Calculated properties

compound & space group & functional & result \\
\hline
CsRe(H$_3$PO$_4$)(HPO$_4$)$_2$ & P$\bar{1}$ & r²SCAN & mean on-site interatomic force constant (IFC) for Cs 22 N/m; mean on-site interatomic force constant (IFC) for Re 574 N/m; mean on-site interatomic force constant (IFC) for H 207 N/m; mean on-site interatomic force constant (IFC) for P 1019 N/m; mean on-site interatomic force constant (IFC) for O 401 N/m \\
LaPd$_5$ & P6/mmm & r²SCAN & mean on-site interatomic force constant (IFC) for La 54 N/m; mean on-site interatomic force constant (IFC) for Pd 134 N/m \\
KBa$_3$NbO$_6$ & R$\bar{3}$c & r²SCAN & mean on-site interatomic force constant (IFC) for K 83 N/m; mean on-site interatomic force constant (IFC) for Ba 99 N/m; mean on-site interatomic force constant (IFC) for Nb 407 N/m; mean on-site interatomic force constant (IFC) for O 130 N/m \\
Mg4MnTe4Se & I-4 & r2SCAN+rVV10 & mean on-site interatomic force constant (IFC) for Mg 83 N/m; mean on-site interatomic force constant (IFC) for Mn 92 N/m; mean on-site interatomic force constant (IFC) for Te 97 N/m; mean on-site interatomic force constant (IFC) for Se 105 N/m \\
delta-CsPbI$_3$ & - & r2SCAN+rVV10 & mean on-site interatomic force constant (IFC) for Cs 23 N/m; mean on-site interatomic force constant (IFC) for Pb 54 N/m; mean on-site interatomic force constant (IFC) for I 35 N/m \\
CaFeGaO$_4$ & Cmcm & r2SCAN+U & mean on-site interatomic force constant (IFC) for Ca 147 N/m; mean on-site interatomic force constant (IFC) for Fe 322 N/m; mean on-site interatomic force constant (IFC) for Ga 341 N/m; mean on-site interatomic force constant (IFC) for O 210 N/m \\
RbY(SeO$_3$)$_2$ & Pnma & r²SCAN & mean on-site interatomic force constant (IFC) for Rb 44 N/m; mean on-site interatomic force constant (IFC) for Y 223 N/m; mean on-site interatomic force constant (IFC) for Se 573 N/m; mean on-site interatomic force constant (IFC) for O 222 N/m \\
ScGaTeO$_6$ & P$\bar{3}$1c & r²SCAN & mean on-site interatomic force constant (IFC) for Sc 193 N/m; mean on-site interatomic force constant (IFC) for Ga 295 N/m; mean on-site interatomic force constant (IFC) for Te 772 N/m; mean on-site interatomic force constant (IFC) for O 242 N/m \\
SrMnIrO$_6$ & P312 & r2SCAN+U & mean on-site interatomic force constant (IFC) for Sr 94 N/m; mean on-site interatomic force constant (IFC) for Mn 417 N/m; mean on-site interatomic force constant (IFC) for Ir 730 N/m; mean on-site interatomic force constant (IFC) for O 225 N/m \\
CaCr$_2$Al$_{20}$ & Fd$\bar{3}$m & r²SCAN & mean on-site interatomic force constant (IFC) for Ca 93 N/m; mean on-site interatomic force constant (IFC) for Cr 182 N/m; mean on-site interatomic force constant (IFC) for Al 104 N/m \\
Ba3Ca2Si2N6 & C2/c & r²SCAN & mean on-site interatomic force constant (IFC) for Ba 100 N/m; mean on-site interatomic force constant (IFC) for Ca 125 N/m; mean on-site interatomic force constant (IFC) for Si 486 N/m; mean on-site interatomic force constant (IFC) for N 219 N/m \\
MgPtSi & Pnma & r²SCAN & mean on-site interatomic force constant (IFC) for Mg 70 N/m; mean on-site interatomic force constant (IFC) for Pt 130 N/m; mean on-site interatomic force constant (IFC) for Si 165 N/m \\
Ba$_2$La$_2$ZnW$_2$O$_{12}$ & R$\bar{3}$ & r²SCAN & mean on-site interatomic force constant (IFC) for Ba 106 N/m; mean on-site interatomic force constant (IFC) for La 163 N/m; mean on-site interatomic force constant (IFC) for Zn 125 N/m; mean on-site interatomic force constant (IFC) for W 661 N/m; mean on-site interatomic force constant (IFC) for O 196 N/m \\
CsSnSe$_2$S & P$\bar{1}$ & r2SCAN+rVV10 & mean on-site interatomic force constant (IFC) for Cs 27 N/m; mean on-site interatomic force constant (IFC) for Sn 189 N/m; mean on-site interatomic force constant (IFC) for Se 102 N/m; mean on-site interatomic force constant (IFC) for S 111 N/m \\
La3BeScS7 & P63 & r²SCAN & mean on-site interatomic force constant (IFC) for La 111 N/m; mean on-site interatomic force constant (IFC) for Be 111 N/m; mean on-site interatomic force constant (IFC) for Sc 166 N/m; mean on-site interatomic force constant (IFC) for S 107 N/m \\
ZnInAlS$_4$ & I$\bar{4}$ & r²SCAN & mean on-site interatomic force constant (IFC) for Zn 105 N/m; mean on-site interatomic force constant (IFC) for In 164 N/m; mean on-site interatomic force constant (IFC) for Al 212 N/m; mean on-site interatomic force constant (IFC) for S 149 N/m \\
low-temperature monoclinic BiPO$_4$ & - & r²SCAN & mean on-site interatomic force constant (IFC) for Bi 149 N/m; mean on-site interatomic force constant (IFC) for P 954 N/m; mean on-site interatomic force constant (IFC) for O 311 N/m \\
SnS$_2$ & R$\bar{3}$m & r2SCAN+rVV10 & mean on-site interatomic force constant (IFC) for Sn 192 N/m; mean on-site interatomic force constant (IFC) for S 124 N/m \\
AgZnAsO$_4$ & I$\bar{4}$ & r²SCAN & mean on-site interatomic force constant (IFC) for Ag 47 N/m; mean on-site interatomic force constant (IFC) for Zn 186 N/m; mean on-site interatomic force constant (IFC) for As 764 N/m; mean on-site interatomic force constant (IFC) for O 258 N/m \\
Ba$_3$SrF$_8$ & I4/mmm & r²SCAN & mean on-site interatomic force constant (IFC) for Ba 121 N/m; mean on-site interatomic force constant (IFC) for Sr 109 N/m; mean on-site interatomic force constant (IFC) for F 60 N/m \\
LaZnAsO & R$\bar{3}$m & r²SCAN & mean on-site interatomic force constant (IFC) for La 162 N/m; mean on-site interatomic force constant (IFC) for Zn 85 N/m; mean on-site interatomic force constant (IFC) for As 135 N/m; mean on-site interatomic force constant (IFC) for O 108 N/m \\
ZrIn$_2$ & I4$_1$/amd & r²SCAN & mean on-site interatomic force constant (IFC) for Zr 124 N/m; mean on-site interatomic force constant (IFC) for In 98 N/m \\
α-RbN$_3$ & - & r²SCAN & mean on-site interatomic force constant (IFC) for Rb 34 N/m; mean on-site interatomic force constant (IFC) for N 671 N/m \\
FeAsP & P21/c & r²SCAN & mean on-site interatomic force constant (IFC) for Fe 294 N/m; mean on-site interatomic force constant (IFC) for As 223 N/m; mean on-site interatomic force constant (IFC) for P 224 N/m \\